Computed values

According to r²SCAN, DyAl3 (Pm-3m) has a cell volume (4 atoms) of 75.72 Å³.

At the r²SCAN level, V3In2CdAgO12 (C2/c) shows a cell volume of 1088 Å³ and a number of formula units Z of 4.

At the PBEsol level, ReScCaSrO6 (F-43m) shows a cell volume V of 499.2 Å³ and a number of atoms in the cell of 40.

According to r²SCAN, La3YAu4Sn4 (C2/m) has a unit cell volume of 627.8 Å³ and a number of atoms in the cell of 24.

At the B3LYP level, pyrite-type manganese ditelluride shows a conventional cell volume of 363.6 Å³, a number of atoms in the cell of 12 and a volume per atom of 30.30 Å³.

At the PBEsol level, Ni2Co3Si10 (C2/m) shows a unit cell volume (Z = 2) of 378.2 Å³.

According to revTPSS, Pr3Ni4Si4 (Immm) has a unit-cell volume of 385.2 Å³ and a number of formula units Z of 2.

According to PBEsol, AgLuOSe (P4/nmm) has a cell volume (Z = 2) of 137.2 Å³.

At the SevenNet-l3i5 (machine-learned potential) level, half-Heusler SnAuSc (F-43m) shows a unit cell volume (Z = 4) of 277.3 Å³ and a volume per atom of 23.11 Å³.

At the r²SCAN level, MgRh3Ca2 (R-3m) shows a unit-cell volume (hexagonal axes, Z = 3) of 333.1 Å³ and a volume per atom of 18.50 Å³.

At the HSE06 level, K2NiPdF6 (P4/mmm) shows a unit-cell volume (10 atoms) of 145.4 Å³.

At the r²SCAN level, VNb2Li3O6 (Cmcm) shows a volume of the conventional unit cell (48 atoms) of 435.4 Å³.

According to PBE, AlGa4As5 (Cm) has a unit cell volume of 478.2 Å³, a number of formula units Z of 2 and a volume per atom of 23.91 Å³.

At the PBEsol level, Ti2ZrBa3O9 (P4mm) shows a unit cell volume (15 atoms) of 199.4 Å³.

According to HSE06, Ir3Rb2CsS6 (Cm) has a unit-cell volume of 516.3 Å³ and a number of atoms in the cell of 24.

According to HSEsol, MoIn15Te8S16 (Cm) has a volume of the unit cell (80 atoms) of 2470 Å³ and a volume per atom of 30.88 Å³.